Calculated properties

Crystal  Symmetry  Method  Total energy minus that of the P1 configuration in which 67% of pairs are unlike [meV per atom]
Ga2CuAgTe3Se  Cm  PET-MAD-S 1.6+D3(BJ) (machine-learned potential)  11.37